SrIrIn5 (P4/mmm, no. 123) | r2SCAN meta-GGA | interband ε2 (3 eV) 10 | interband ε2 (5 eV) 6.1